Ir₂Ti (space group Pnma, orthorhombic); PBEsol (remark: without LO-TO splitting); highest-frequency Γ mode without LO–TO splitting 285 1/cm
NiRaBr₆ (space group R-3m, rhombohedral); PBEsol; atomic volume 28.0 Å³ per atom
Cu₂CeTlCl₈ (space group Cmmm, orthorhombic); r2SCAN+U; atomic volume 29.1 Å³ per atom
Al₃Y₃Si (space group Imm2, orthorhombic); r2SCAN; K/μ 1.47; longitudinal speed of sound 6.00 km/s; vt 3.58 km/s; average speed of sound 3.96 km/s; θD 414 K; minimum lattice contribution to the thermal conductivity 0.90 W/(m·K)
Tl₂H₂F₅ (space group P-1, triclinic); r2SCAN; F 2p orbital occupancy per atom 5.6; barycentre of the filled part of the F 2p band referenced to the valence band edge Ev -2.81 eV
CuTlSe(1 0 0) slab (space group P4/nmm, tetragonal), CuTlSe termination above CuTlSe; r2SCAN+rVV10; γ_surf 0.34 J m⁻²
melt-quenched amorphous silicon aluminum oxynitride (Si₀.₆₄Al₀.₃₆O₁.₀₆₇N₀.₅₀₂); r2SCAN+rVV10 (remark: a learned potential made the glass); density (d) 2.743 g cm⁻³; Young modulus 131.710 GPa; avg. CN of cations 4.076; mean bond length ⟨d⟩ 1.731 Å; E_form -2.334 eV per atom
GaScTeO₆ (space group P-31c, trigonal), at T = 600 K; r2SCAN; phononic part of the thermal conductivity for heat flow along the crystallographic a axis 5.7 W/(m·K); κL along b 5.7 W/(m·K); κ_lat (c axis) 4.6 W/(m·K)
Be₄TeO₇ (space group F-43m, cubic), holes; HSE06 with spin–orbit coupling; thermoelectric power (TEP) at 900 K with doping of 1e+18 per cubic centimetre 850 uV/K; thermoelectric power (TEP) at 900 K with doping of 1e+19 per cubic centimetre 652 uV/K; thermoelectric power (TEP) at 900 K with doping of 1e+20 per cubic centimetre 453 uV/K; thermoelectric power (TEP) at 900 K with doping of 1e+21 per cubic centimetre 256 uV/K
Bi₂TeO₆ (space group Cmce, orthorhombic); HSE06; electronic part of the relative permittivity (εel) 5.13; refractive index (RI) 2.27; linear birefringence 0.102; reflectance R (hν < Eg) 0.150; optical polarizability 16.7 Å³ per formula unit
Mo2Ga2C (space group P63/mmc), at 600 K; r2SCAN (remark: metallic, and in good metals electrons carry most of the heat; by r2SCAN, their part is 27 W/(m K) at 300 K; the lattice part leaves out scattering by electrons, so may be too high); phononic part of the thermal conductivity for heat flow along the crystallographic a axis 4.3 W/(m·K); κL along b 4.3 W/(m·K); κ_lat (c axis) 3.3 W/(m·K)
MoCu3 (space group Pm-3n); mBEEF (remark: doubtful: it includes the strain energy of another functional's geometry); total energy with respect to the Pmmn structure 150.8 meV atom⁻¹